Computed values

Within optB86b-vdW, wurtzite aluminium nitride is found to have a unit cell volume (4 atoms) of 42.20 Å³. Ba2Fe2OSe2Br2 (space group I4/mmm) was studied in CHGNet 0.3.0 (machine-learned potential), where its unit cell volume equals 433.6 Å³ and its number of atoms in the cell equals 18. Within SCAN, hexagonal In$_{3}$Ti$_{4}$ (space group No. 191) is found to have a unit cell volume (7 atoms) of 131.2 Å³ and a volume per atom of 18.75 Å³. trigonal RuFeBr$_{6}$ (space group No. 149) was studied in r2SCAN+U, where its unit cell volume equals 233.3 Å³ and its number of atoms in the cell equals 8. hexagonal titanium digermanide (TiGe$_{2}$) (space group No. 180) was studied in GGA-PBEsol, where its unit cell volume equals 139.3 Å³, its number of atoms in the cell equals 9 and its volume per atom equals 15.48 Å³. Within SevenNet-l3i5 (machine-learned potential), ScAlSe3 (space group P6_3/mmc, #194) is found to have a unit cell volume (10 atoms) of 243.1 Å³. Within r²SCAN, tetragonal Zn$_{2}$Rh$_{4}$HfMg (space group No. 107) is found to have a unit cell volume (32 atoms) of 464.1 Å³. Ba2SiH6 (space group P3m1) was studied in r²SCAN, where its unit cell volume equals 146.2 Å³, its number of atoms in the cell equals 9 and its volume per atom equals 16.25 Å³. YNbO4 (space group P2/c) was studied in MACE-MPA-0+D3(BJ) (machine-learned potential), where its unit cell volume equals 149.6 Å³ and its number of formula units Z equals 2. hexagonal Pd$_{5}$Mo (space group No. 189) was studied in PET-OMAD-S (machine-learned potential), where its unit cell volume (6 atoms) equals 87.06 Å³. rhombohedral CdMg$_{3}$S$_{4}$ (space group No. 166) was studied in r2SCAN+rVV10, where its unit cell volume (hexagonal axes) equals 433.9 Å³ and its number of formula units Z equals 3. alpha-zirconium monosilicide (space group No. 62) was studied in r²SCAN, where its unit cell volume equals 141.3 Å³, its number of atoms in the cell equals 8 and its volume per atom equals 17.66 Å³. Within r2SCAN+D4, monoclinic In$_{3}$AgK$_{2}$Se$_{6}$ (space group No. 15) is found to have a unit cell volume (Z = 8) of 2895 Å³. Within MS-B86bl, tetragonal SiSn (space group No. 115) is found to have a unit cell volume of 218.1 Å³ and a number of formula units Z of 4. Within r²SCAN, cubic Mo$_{4}$TaC (space group No. 198) is found to have a unit cell volume of 343.7 Å³, a number of atoms in the cell of 24 and a volume per atom of 14.32 Å³. hexagonal SnCuLa$_{3}$Se$_{7}$ (space group No. 173) was studied in r²SCAN, where its unit cell volume equals 640.6 Å³ and its number of formula units Z equals 2.